DFT results

r2SCAN+rVV10 run on rhombohedral Ag3BiTe3 (R-3) finished: unit cell volume (hexagonal axes) = 1170 Å³, number of atoms in the cell = 42, volume per atom = 27.85 Å³
PET-OMat-S (machine-learned potential) run on TiMoSi2 (Pmn21) finished: conventional cell volume = 116.1 Å³, number of formula units Z = 2, volume per atom = 14.52 Å³
MACE-MPA-0 (machine-learned potential) run on rhombohedral Sc3ZnN (R-3c) finished: cell volume V (hexagonal axes) = 506.8 Å³, number of formula units Z = 6
GGA-PBE run on Co2Si5P7 (P21) finished: cell volume V (Z = 2) = 434.0 Å³
GGA-PBE run on orthorhombic Sb2O3 (Cmc21) finished: volume of the unit cell = 417.2 Å³, number of formula units Z = 4, volume per atom = 20.86 Å³
r²SCAN run on tetragonal Y3Pd2Al (P4/mmm) finished: cell volume V (6 atoms) = 133.4 Å³
GGA-PBEsol run on orthorhombic Mg2ZnO3 (Pmmm) finished: cell volume V (Z = 2) = 113.7 Å³
GGA-PBEsol run on trigonal Cs2CuNiCl6 (P-3m1) (remark: doubtful: the cell isn't fully relaxed) finished: unit cell volume (10 atoms) = 252.9 Å³
PET-OMAD-S (machine-learned potential) run on rhombohedral CaCdBr2 (R-3m) finished: unit-cell volume (hexagonal axes, Z = 3) = 450.9 Å³
r²SCAN run on layered perovskite Sr2TiO4 finished: unit cell volume = 190.3 Å³, number of formula units Z = 2
r²SCAN run on orthorhombic Ag3Al (Imm2) finished: conventional cell volume = 133.4 Å³, number of formula units Z = 2, volume per atom = 16.67 Å³
GGA-PBE run on monoclinic HfZrTiNi3Sn3 (Cm) finished: volume of the unit cell (Z = 2) = 336.5 Å³
PET-OMAD-S (machine-learned potential) run on LuNbO4 (I41/amd) finished: volume of the unit cell = 338.7 Å³, number of formula units Z = 4, volume per atom = 14.11 Å³
GGA-PBEsol run on tetragonal Hf2AuIn (I4/mmm) finished: volume of the unit cell = 155.9 Å³, number of atoms in the cell = 8
GGA-PBEsol run on tetragonal AuAsO4 (I-4) finished: volume of the unit cell (Z = 2) = 163.6 Å³
PET-OMat (a learned potential that was trained on PBE), at its own relaxed structure and not DFT's run on CePt (Cmcm) finished: unit cell volume = 188.8 Å³, number of atoms in the cell = 8, volume per atom = 23.60 Å³
B3LYP run on In8Si7O24(AsO4) (Cm) finished: cell volume V (Z = 2) = 1103 Å³
GGA-PBEsol run on monoclinic Nb8Ni3Au (C2/m) finished: volume of the unit cell = 374.5 Å³, number of formula units Z = 2
MACE-MPA-0 (machine-learned potential) run on orthorhombic Pu (Fddd) finished: volume of the conventional unit cell (8 atoms) = 141.3 Å³
GGA-PBE run on orthorhombic CdMgZn2Se2Te2 (Cmm2) finished: cell volume V = 464.2 Å³, number of formula units Z = 2
r²SCAN run on trigonal ZnVAsO6 (P-31c) finished: unit-cell volume = 180.9 Å³, number of atoms in the cell = 18
GGA-PBE run on monoclinic Zr3TiGaAl3 (Pm) finished: cell volume = 147.8 Å³, number of formula units Z = 1, volume per atom = 18.47 Å³
DFT-LDA run on monoclinic LiGaS2 (Cm) finished: cell volume V (Z = 2) = 137.1 Å³, volume per atom = 17.13 Å³
GGA-PBE run on FeAu2Ni (P4/mmm) finished: unit-cell volume (Z = 1) = 58.98 Å³